{"formula": "Y2HfN3", "sg": "No. 164", "xc": "r2SCAN, harmonic", "r²SCAN-calculated S_vib at 298 K [J/(mol K)]": 124.2, "highest zone-centre mode frequency from r²SCAN, neglecting LO–TO splitting [cm⁻¹]": 522, "frequency of the leading phonon instability in r²SCAN (negative, 0 if no mode is unstable) [cm⁻¹]": 0, "lowest zone-center optical phonon frequency from r2SCAN (imaginary modes shown as negative) [cm⁻¹]": 106, "avg. phonon freq. (DFT, r2SCAN) [cm⁻¹]": 313, "zero-point energy (ZPE) calculated with r2SCAN [meV per atom]": 58.1}
{"formula": "TiSn2O4", "sg": "P42/mbc", "xc": "r2SCAN, harmonic", "r²SCAN-calculated S_vib at 298 K [J/(mol K)]": 167.3, "highest zone-centre mode frequency from r²SCAN, neglecting LO–TO splitting [cm⁻¹]": 653, "frequency of the leading phonon instability in r²SCAN (negative, 0 if no mode is unstable) [cm⁻¹]": 0, "lowest zone-center optical phonon frequency from r2SCAN (imaginary modes shown as negative) [cm⁻¹]": 40, "avg. phonon freq. (DFT, r2SCAN) [cm⁻¹]": 306, "zero-point energy (ZPE) calculated with r2SCAN [meV per atom]": 56.9}
{"formula": "HfTi2O", "sg": "No. 65", "xc": "r2SCAN, harmonic", "r²SCAN-calculated S_vib at 298 K [J/(mol K)]": 95.2, "highest zone-centre mode frequency from r²SCAN, neglecting LO–TO splitting [cm⁻¹]": 543, "frequency of the leading phonon instability in r²SCAN (negative, 0 if no mode is unstable) [cm⁻¹]": 0, "lowest zone-center optical phonon frequency from r2SCAN (imaginary modes shown as negative) [cm⁻¹]": 156, "avg. phonon freq. (DFT, r2SCAN) [cm⁻¹]": 269, "zero-point energy (ZPE) calculated with r2SCAN [meV per atom]": 50.0}
{"formula": "calcium-ferrite-type CaGa2O4", "xc": "r2SCAN, harmonic", "r²SCAN-calculated S_vib at 298 K [J/(mol K)]": 119.7, "highest zone-centre mode frequency from r²SCAN, neglecting LO–TO splitting [cm⁻¹]": 679, "frequency of the leading phonon instability in r²SCAN (negative, 0 if no mode is unstable) [cm⁻¹]": 0, "lowest zone-center optical phonon frequency from r2SCAN (imaginary modes shown as negative) [cm⁻¹]": 98, "avg. phonon freq. (DFT, r2SCAN) [cm⁻¹]": 360, "zero-point energy (ZPE) calculated with r2SCAN [meV per atom]": 67.0}
{"formula": "Zn4InGaO7", "sg": "No. 194", "xc": "r2SCAN, harmonic", "r²SCAN-calculated S_vib at 298 K [J/(mol K)]": 268, "highest zone-centre mode frequency from r²SCAN, neglecting LO–TO splitting [cm⁻¹]": 638, "frequency of the leading phonon instability in r²SCAN (negative, 0 if no mode is unstable) [cm⁻¹]": 0, "lowest zone-center optical phonon frequency from r2SCAN (imaginary modes shown as negative) [cm⁻¹]": 26, "avg. phonon freq. (DFT, r2SCAN) [cm⁻¹]": 333, "zero-point energy (ZPE) calculated with r2SCAN [meV per atom]": 61.9}
{"formula": "Sr4AuZn3", "sg": "No. 25", "xc": "r2SCAN, harmonic", "r²SCAN-calculated S_vib at 298 K [J/(mol K)]": 383.2, "highest zone-centre mode frequency from r²SCAN, neglecting LO–TO splitting [cm⁻¹]": 151, "frequency of the leading phonon instability in r²SCAN (negative, 0 if no mode is unstable) [cm⁻¹]": 0, "lowest zone-center optical phonon frequency from r2SCAN (imaginary modes shown as negative) [cm⁻¹]": 42, "avg. phonon freq. (DFT, r2SCAN) [cm⁻¹]": 89, "zero-point energy (ZPE) calculated with r2SCAN [meV per atom]": 16.6}
{"formula": "Nb3B4", "sg": "No. 71", "xc": "r2SCAN, harmonic", "r²SCAN-calculated S_vib at 298 K [J/(mol K)]": 99.4, "highest zone-centre mode frequency from r²SCAN, neglecting LO–TO splitting [cm⁻¹]": 746, "frequency of the leading phonon instability in r²SCAN (negative, 0 if no mode is unstable) [cm⁻¹]": 0, "lowest zone-center optical phonon frequency from r2SCAN (imaginary modes shown as negative) [cm⁻¹]": 197, "avg. phonon freq. (DFT, r2SCAN) [cm⁻¹]": 432, "zero-point energy (ZPE) calculated with r2SCAN [meV per atom]": 80.4}
{"formula": "Li5Ni4GaTi2O12", "sg": "No. 5", "xc": "harmonic phonons (r2SCAN, with PBEsol+U's Born charges)", "r²SCAN-calculated S_vib at 298 K [J/(mol K)]": 401, "harmonic heat capacity CV at 298 K (r2SCAN) [J/(mol K)]": 461, "highest zone-centre mode frequency from r²SCAN, neglecting LO–TO splitting [cm⁻¹]": 665, "frequency of the leading phonon instability in r²SCAN (negative, 0 if no mode is unstable) [cm⁻¹]": 0, "lowest zone-center optical phonon frequency from r2SCAN (imaginary modes shown as negative) [cm⁻¹]": 104, "avg. phonon freq. (DFT, r2SCAN) [cm⁻¹]": 359}
{"formula": "Ni19Ge12", "sg": "No. 5", "xc": "r2SCAN, harmonic", "r²SCAN-calculated S_vib at 298 K [J/(mol K)]": 986, "highest zone-centre mode frequency from r²SCAN, neglecting LO–TO splitting [cm⁻¹]": 326, "frequency of the leading phonon instability in r²SCAN (negative, 0 if no mode is unstable) [cm⁻¹]": 0, "lowest zone-center optical phonon frequency from r2SCAN (imaginary modes shown as negative) [cm⁻¹]": 35, "avg. phonon freq. (DFT, r2SCAN) [cm⁻¹]": 180, "zero-point energy (ZPE) calculated with r2SCAN [meV per atom]": 33.5}
{"formula": "LaYTe3", "sg": "Cmcm", "xc": "r2SCAN, harmonic", "r²SCAN-calculated S_vib at 298 K [J/(mol K)]": 229.0, "highest zone-centre mode frequency from r²SCAN, neglecting LO–TO splitting [cm⁻¹]": 181, "frequency of the leading phonon instability in r²SCAN (negative, 0 if no mode is unstable) [cm⁻¹]": 0, "lowest zone-center optical phonon frequency from r2SCAN (imaginary modes shown as negative) [cm⁻¹]": 44, "avg. phonon freq. (DFT, r2SCAN) [cm⁻¹]": 100, "zero-point energy (ZPE) calculated with r2SCAN [meV per atom]": 18.7}
{"formula": "AlB2-type yttrium diboride (YB2)", "sg": "No. 191", "xc": "r2SCAN, harmonic", "r²SCAN-calculated S_vib at 298 K [J/(mol K)]": 46.2, "highest zone-centre mode frequency from r²SCAN, neglecting LO–TO splitting [cm⁻¹]": 613, "frequency of the leading phonon instability in r²SCAN (negative, 0 if no mode is unstable) [cm⁻¹]": 0, "lowest zone-center optical phonon frequency from r2SCAN (imaginary modes shown as negative) [cm⁻¹]": 351, "avg. phonon freq. (DFT, r2SCAN) [cm⁻¹]": 405, "zero-point energy (ZPE) calculated with r2SCAN [meV per atom]": 75.3}
{"formula": "InAlN2", "sg": "Pna21", "xc": "r2SCAN, harmonic", "r²SCAN-calculated S_vib at 298 K [J/(mol K)]": 64.0, "highest zone-centre mode frequency from r²SCAN, neglecting LO–TO splitting [cm⁻¹]": 736, "frequency of the leading phonon instability in r²SCAN (negative, 0 if no mode is unstable) [cm⁻¹]": 0, "lowest zone-center optical phonon frequency from r2SCAN (imaginary modes shown as negative) [cm⁻¹]": 110, "avg. phonon freq. (DFT, r2SCAN) [cm⁻¹]": 430, "zero-point energy (ZPE) calculated with r2SCAN [meV per atom]": 80.0}
{"formula": "La2Ir4ZnGe3", "sg": "No. 115", "xc": "r2SCAN, harmonic", "r²SCAN-calculated S_vib at 298 K [J/(mol K)]": 390, "highest zone-centre mode frequency from r²SCAN, neglecting LO–TO splitting [cm⁻¹]": 265, "frequency of the leading phonon instability in r²SCAN (negative, 0 if no mode is unstable) [cm⁻¹]": 0, "lowest zone-center optical phonon frequency from r2SCAN (imaginary modes shown as negative) [cm⁻¹]": 57, "avg. phonon freq. (DFT, r2SCAN) [cm⁻¹]": 138, "zero-point energy (ZPE) calculated with r2SCAN [meV per atom]": 25.6}
{"formula": "BaSn3", "sg": "P63/mmc", "xc": "r2SCAN, harmonic", "r²SCAN-calculated S_vib at 298 K [J/(mol K)]": 200.8, "highest zone-centre mode frequency from r²SCAN, neglecting LO–TO splitting [cm⁻¹]": 132, "frequency of the leading phonon instability in r²SCAN (negative, 0 if no mode is unstable) [cm⁻¹]": 0, "lowest zone-center optical phonon frequency from r2SCAN (imaginary modes shown as negative) [cm⁻¹]": 46, "avg. phonon freq. (DFT, r2SCAN) [cm⁻¹]": 81, "zero-point energy (ZPE) calculated with r2SCAN [meV per atom]": 15.1, "observed": "standard entropy 188 J/(mol K) (298 K)"}
{"formula": "rutile SnO2", "sg": "P42/mnm", "xc": "r2SCAN, harmonic", "r²SCAN-calculated S_vib at 298 K [J/(mol K)]": 52.8, "highest zone-centre mode frequency from r²SCAN, neglecting LO–TO splitting [cm⁻¹]": 764, "frequency of the leading phonon instability in r²SCAN (negative, 0 if no mode is unstable) [cm⁻¹]": 0, "lowest zone-center optical phonon frequency from r2SCAN (imaginary modes shown as negative) [cm⁻¹]": 119, "avg. phonon freq. (DFT, r2SCAN) [cm⁻¹]": 385, "zero-point energy (ZPE) calculated with r2SCAN [meV per atom]": 71.6, "observed": "standard entropy 49 J/(mol K) (tetragonal, 298.15 K), highest zone-centre phonon 777 cm⁻¹ (rutile, single crystal, B2g mode)"}
{"formula": "KAu3Cd4", "sg": "No. 123", "xc": "r2SCAN, harmonic", "r²SCAN-calculated S_vib at 298 K [J/(mol K)]": 396.8, "highest zone-centre mode frequency from r²SCAN, neglecting LO–TO splitting [cm⁻¹]": 136, "frequency of the leading phonon instability in r²SCAN (negative, 0 if no mode is unstable) [cm⁻¹]": 0, "lowest zone-center optical phonon frequency from r2SCAN (imaginary modes shown as negative) [cm⁻¹]": 38, "avg. phonon freq. (DFT, r2SCAN) [cm⁻¹]": 87, "zero-point energy (ZPE) calculated with r2SCAN [meV per atom]": 16.2}
{"formula": "V3N2", "sg": "R-3c", "xc": "r2SCAN, harmonic", "r²SCAN-calculated S_vib at 298 K [J/(mol K)]": 79.0, "highest zone-centre mode frequency from r²SCAN, neglecting LO–TO splitting [cm⁻¹]": 648, "frequency of the leading phonon instability in r²SCAN (negative, 0 if no mode is unstable) [cm⁻¹]": 0, "lowest zone-center optical phonon frequency from r2SCAN (imaginary modes shown as negative) [cm⁻¹]": 222, "avg. phonon freq. (DFT, r2SCAN) [cm⁻¹]": 392, "zero-point energy (ZPE) calculated with r2SCAN [meV per atom]": 73.0}
{"formula": "Y5N", "sg": "No. 166", "xc": "r2SCAN, harmonic", "r²SCAN-calculated S_vib at 298 K [J/(mol K)]": 213.0, "highest zone-centre mode frequency from r²SCAN, neglecting LO–TO splitting [cm⁻¹]": 367, "frequency of the leading phonon instability in r²SCAN (negative, 0 if no mode is unstable) [cm⁻¹]": 0, "lowest zone-center optical phonon frequency from r2SCAN (imaginary modes shown as negative) [cm⁻¹]": 32, "avg. phonon freq. (DFT, r2SCAN) [cm⁻¹]": 161, "zero-point energy (ZPE) calculated with r2SCAN [meV per atom]": 30.0}
{"formula": "Mg3ZnSe4", "sg": "No. 215", "xc": "r2SCAN, harmonic", "r²SCAN-calculated S_vib at 298 K [J/(mol K)]": 265.6, "highest zone-centre mode frequency from r²SCAN, neglecting LO–TO splitting [cm⁻¹]": 310, "frequency of the leading phonon instability in r²SCAN (negative, 0 if no mode is unstable) [cm⁻¹]": 0, "lowest zone-center optical phonon frequency from r2SCAN (imaginary modes shown as negative) [cm⁻¹]": 79, "avg. phonon freq. (DFT, r2SCAN) [cm⁻¹]": 182, "zero-point energy (ZPE) calculated with r2SCAN [meV per atom]": 33.8}
{"formula": "Hf5Si3", "sg": "No. 193", "xc": "r2SCAN, harmonic", "r²SCAN-calculated S_vib at 298 K [J/(mol K)]": 251.2, "highest zone-centre mode frequency from r²SCAN, neglecting LO–TO splitting [cm⁻¹]": 376, "frequency of the leading phonon instability in r²SCAN (negative, 0 if no mode is unstable) [cm⁻¹]": 0, "lowest zone-center optical phonon frequency from r2SCAN (imaginary modes shown as negative) [cm⁻¹]": 79, "avg. phonon freq. (DFT, r2SCAN) [cm⁻¹]": 194, "zero-point energy (ZPE) calculated with r2SCAN [meV per atom]": 36.1}
{"formula": "Heusler Co2NbAl", "sg": "Fm-3m", "xc": "r2SCAN, harmonic", "r²SCAN-calculated S_vib at 298 K [J/(mol K)]": 101.2, "highest zone-centre mode frequency from r²SCAN, neglecting LO–TO splitting [cm⁻¹]": 324, "frequency of the leading phonon instability in r²SCAN (negative, 0 if no mode is unstable) [cm⁻¹]": 0, "lowest zone-center optical phonon frequency from r2SCAN (imaginary modes shown as negative) [cm⁻¹]": 224, "avg. phonon freq. (DFT, r2SCAN) [cm⁻¹]": 227, "zero-point energy (ZPE) calculated with r2SCAN [meV per atom]": 42.2}
{"formula": "MnCo2Al4", "sg": "No. 166", "xc": "r2SCAN, harmonic", "r²SCAN-calculated S_vib at 298 K [J/(mol K)]": 161.7, "highest zone-centre mode frequency from r²SCAN, neglecting LO–TO splitting [cm⁻¹]": 390, "frequency of the leading phonon instability in r²SCAN (negative, 0 if no mode is unstable) [cm⁻¹]": 0, "lowest zone-center optical phonon frequency from r2SCAN (imaginary modes shown as negative) [cm⁻¹]": 148, "avg. phonon freq. (DFT, r2SCAN) [cm⁻¹]": 258, "zero-point energy (ZPE) calculated with r2SCAN [meV per atom]": 48.0}
{"formula": "NaNi3O6", "sg": "No. 12", "xc": "harmonic phonons (r2SCAN, with PBEsol+U's Born charges)", "r²SCAN-calculated S_vib at 298 K [J/(mol K)]": 150, "harmonic heat capacity CV at 298 K (r2SCAN) [J/(mol K)]": 175, "highest zone-centre mode frequency from r²SCAN, neglecting LO–TO splitting [cm⁻¹]": 665, "frequency of the leading phonon instability in r²SCAN (negative, 0 if no mode is unstable) [cm⁻¹]": 0, "lowest zone-center optical phonon frequency from r2SCAN (imaginary modes shown as negative) [cm⁻¹]": 121, "avg. phonon freq. (DFT, r2SCAN) [cm⁻¹]": 421}
{"formula": "Ti4GaC2", "sg": "No. 63", "xc": "r2SCAN, harmonic", "r²SCAN-calculated S_vib at 298 K [J/(mol K)]": 133.0, "highest zone-centre mode frequency from r²SCAN, neglecting LO–TO splitting [cm⁻¹]": 631, "frequency of the leading phonon instability in r²SCAN (negative, 0 if no mode is unstable) [cm⁻¹]": 0, "lowest zone-center optical phonon frequency from r2SCAN (imaginary modes shown as negative) [cm⁻¹]": 105, "avg. phonon freq. (DFT, r2SCAN) [cm⁻¹]": 336, "zero-point energy (ZPE) calculated with r2SCAN [meV per atom]": 62.5}